DFT results

According to r2SCAN, orthorhombic Lu₂Co₃Ga₉ [Cmcm, No. 63] has a worst-axis ρ_0λ of 39.1 ×10⁻¹⁶ Ω m².

At the r2SCAN level, tetragonal Pt₁₅Zn₄Sb [P4/mmm, No. 123] shows an ε_2^inter(0.5 eV) of 80, an ε_2^inter(0.75 eV) of 51, an ε_2^inter(1 eV) of 41, an ε_2^inter(1.25 eV) of 37, an ε_2^inter(1.5 eV) of 38 and an ε_2^inter(2 eV) of 31.

At the PBEsol level, tetragonal Rh₅Cu [P4/mmm, No. 123] shows a formation energy from the elements of 0.0 eV/atom.

At the r2SCAN+rVV10 level, Ba5Pa3Te12 [P-62m] (remark: the magnetic order is undecided) shows a largest atom-resolved magnetic moment of 0.37 μB, a volume magnetization μ_0M of 0.01 T, an unsigned degree of spin polarisation at E_F of 100 % and an energy of the lowest non-ferromagnetic order relative to the ferromagnetic state of 0.0 meV per magnetic atom.

At the r2SCAN level, monoclinic YSc₃Ni₄ [P2₁/m, No. 11] shows a mean E_vac for a set of vacancies of 1.17 eV.

At the SG4 level, trigonal Ge₃Si₂C [P3m1, No. 156] (ε_biax = +0.8% in the (11-20) plane) shows a DOS within ~0.2 eV of E_F of 0.109 states/eV per atom, a ΔE vs. the undeformed cell of 1.409 meV per atom and a mean in-plane stress (negative in compression) of 1.609 GPa.

According to WC, rhombohedral MgSnSe₂ [R-3m, No. 166] (pressurized to 2 GPa) (remark: doubtful: the gap is so narrow that the bands may be crossed or inverted) has a computed E_g of 0.0 eV.

At the r2SCAN+rVV10 level, Na6Br5Cl [C2/m] shows a computed minimum direct band gap of 5.05 eV.

At the r2SCAN level, tetragonal ordered CaRh₂Sn₁.₅Ge₀.₅ [P-4m2, No. 115] shows a formation energy from the elements of -0.7 eV/atom.

According to r2SCAN, tetragonal Ba₅Au₂In [I4/mcm, No. 140] has a Ba 5p electron count per atom (filled states) of 6.0, a normalized first moment of the occupied Ba 5p projected density of states about E_F of -14.50 eV, an Au 5d electron count per atom (filled states) of 9.8, a normalized first moment of the occupied Au 5d projected density of states about E_F of -4.69 eV, an In 5s electron count per atom (filled states) of 1.7 and a normalized first moment of the occupied In 5s projected density of states about E_F of -4.94 eV.

According to r2SCAN, monoclinic AgIr₄S₈ [C2/m, No. 12] has an avg. Bader vol. (Ag) of 22.9 Å3, an avg. Bader vol. (Ir) of 15.5 Å3 and an avg. Bader vol. (S) of 17.9 Å3.

According to r2SCAN, the (0001) facet of rhombohedral Mg₂NiCu₃ [R-3m, No. 166] (terminated by a half layer of Mg, with 3 Cu beneath) has a WF of 3.8 eV.